DFT results

We ran vdW-DF-C09 on GeTe (Cmcm) (remark: doubtful: it relaxed to a cell whose proportions differ from the given one's by over 8%) and found that its softest optical mode frequency at q = 0 (negative if unstable) is 32.53 1/cm.
We ran r²SCAN on Y2Pd2In (P4/mbm) (remark: metallic, and in good metals electrons carry most of the heat) and found that its Wiedemann–Franz electronic thermal conductivity at 300 K is 19 W/m·K, its ratio of bulk modulus to shear modulus is 2.59, its P-wave velocity VP is 4.27 km s⁻¹, its transverse speed of sound is 2.16 km s⁻¹, its mean sound velocity vm is 2.42 km s⁻¹, its Debye temperature (ΘD) is 257 K and its lower limit of lattice thermal conductivity is 0.61 W/m·K.
We ran r²SCAN on Sr2ScPt7P3 (I-4m2) and found that its scandium 3d occupation number per atom is 1.8, its band center ε_3d − EF of occupied Sc states is -3.38 eV, its platinum 5d occupation number per atom is 9.0, its band center ε_5d − EF of occupied Pt states is -3.73 eV, its phosphorus 3p occupation number per atom is 3.8 and its band center ε_3p − EF of occupied P states is -4.60 eV.
We ran LDA on Nb₈AsP₇ (Cmm2, orthorhombic) (at 6 GPa) and found that its density of states within about 0.4 eV of the Fermi energy is 0.266 states/eV per atom.
We ran r²SCAN on Ni₂Rh₅Pt (I4/mmm, tetragonal) and found that its R at λ = 450 nm is 74 %, its R at λ = 550 nm is 77 %, its R at λ = 633 nm is 79 % and its R at λ = 650 nm is 79 %.
When ZrMo₄ (I4/m, tetragonal) is calculated with r²SCAN, the average Bader volume of Zr is 13.7 Å3 and the average Bader volume of Mo is 17.4 Å3.
When Gd incorporated on the Ga sublattice in ZnInGaO₄ (R3m, rhombohedral) is calculated with DD-RSH-CAM, the photoluminescence linewidth at 300 K for recombination of a conduction-band electron with the defect in charge state +1 is 0.65 eV.
When glassy TiO₂-Ta₂O₅ (molar ratio 93.6:6.4) is calculated with r2SCAN+rVV10 (remark: a learned potential made the glass), the Cahill-Pohl minimum thermal conductivity at 300 K is 1.1 W/m·K, the Cahill minimum lattice thermal conductivity κ_min at high temperature is 1.3 W/m·K, the longitudinal speed of sound is 5.91 km s⁻¹ and the shear wave velocity is 3.16 km s⁻¹.
We ran r2SCAN+rVV10 on TaTe₄I (P-1, triclinic) and found that its modulus of the iodine nuclear quadrupole coupling e²Qq/h is 573 MHz and its highest I NQR frequency is 170 MHz.
We ran r²SCAN on sinoite (Si₂ON₂) (remark: without LO-TO splitting) and found that its ω_max(Γ) is 1081 1/cm.
We ran the RPA on the volume (on r2SCAN's orbitals) on Ag2GeSeS2 (Cmc21) and found that its V_RPA is 23.29 Å³ per atom.
When FrNiH (Cmcm, orthorhombic) (lattice fixed to that of FrPdH) is calculated with PET-MAD-S 1.6 (machine-learned potential), the softest optical mode frequency at q = 0 (negative if unstable) is -35.26 1/cm.
When the vacancy–Cl complex (V_Zn–Cl_S) in zinc-blende ZnS is calculated with HSE06, the metastable ε(0/-) − Ev is 0.50 eV and the metastable Ec − ε(0/-) is 2.88 eV.
When Li8SnO6 (R-3) (at 300 K) is calculated with r²SCAN, the phononic part of the thermal conductivity is 5.4 W/m·K, the isotopically pure lattice thermal conductivity is 5.5 W/m·K, the lattice contribution to the thermal conductivity with 100 nm grains is 4.2 W/m·K, the phonon thermal diffusivity is 1.6 mm²/s, the volumetric specific heat at constant volume is 3.43 MJ/(m³ K) and the anharmonic linewidth/frequency (heat-capacity-weighted, %) is 4.2.
When ZnRh₂In (Fm-3m, cubic) is calculated with MACE-MPA-0 (machine-learned potential), the softest optical mode frequency at q = 0 (negative if unstable) is 148.2 1/cm.
When Ba₂MnAlS₅ (Cmc2₁, orthorhombic) is calculated with HSE06, the optical dielectric constant is 6.00, the index of refraction (n) is 2.45, the double refraction is 0.316, the R (below Eg) is 0.177 and the αe is 32.6 Å³ per formula unit.
We ran r²SCAN on VSn (P6/mmm, hexagonal) and found that its DOS at the Fermi level (SOC included) is 0.41 per eV per atom.
We ran r2SCAN and r2SCAN+rVV10 on Ag₃VS₄ (P-43m, cubic) and found that its largest component of the Pockels tensor is 0.44 pm/V, its (n³r)_max is 5.61 pm/V, its highest n³r normalized by the relative permittivity in the field direction is 0.94 pm/V and its index of refraction (n) is 2.34.
When EuPd₂Cu₃ (P6/mmm, hexagonal) is calculated with r²SCAN, the modulus of the palladium nuclear quadrupole coupling e²Qq/h is 111 MHz, the highest Pd NQR frequency is 33.2 MHz, the electric field gradient Vzz at Cu is 5.04 ×10²¹ V/m², the EFG asymmetry parameter η at the Cu site is 0.43, the modulus of the copper nuclear quadrupole coupling e²Qq/h is 26.8 MHz and the highest Cu NQR frequency is 13.8 MHz.
We ran HSE06 on LaCoCu₂ (R3m, rhombohedral) and found that its softest optical mode frequency at q = 0 (negative if unstable) is 72.24 1/cm.
When MgGaAl₃ (P2₁/m, monoclinic) is calculated with r²SCAN, the 400–700 nm absorption cross section per volume of a sphere in water in the small-particle limit is 4.7 μm²/μm³ and the 700–1350 nm absorption cross section per volume of a sphere in water in the small-particle limit is 1.6 μm²/μm³.
When single-layer WSi₂N₄ contacted by PdTe₂ is calculated with r2SCAN+rVV10, the unrelaxed work of separation W_sep is 0.276 J/m², the height of the monolayer above the substrate surface is 3.534 Å, the WF of the contact is 4.798 eV and the ΔE_vac on adding the sheet is -0.220 eV.
We ran r2SCAN+rVV10 on BaCa₂SnBr₈ (P2/m, monoclinic) and found that its theoretical bandgap is 3.43 eV.
We ran r2SCAN with HSE06 band edges on O incorporated on the As sublattice in wurtzite GaAs (P6₃mc, hexagonal) (in the growth environment that most promotes this defect) (remark: further charges may be stable) and found that its E_f(q = +1, EF = E_VBM) is 1.62 eV, its E_f(q = 0, EF = E_VBM) is 2.59 eV, its E_f(q = -1, EF = E_VBM) is 3.42 eV, its E_f(q = -2, EF = E_VBM) is 5.10 eV and its E_f(q = -3, EF = E_VBM) is 6.62 eV.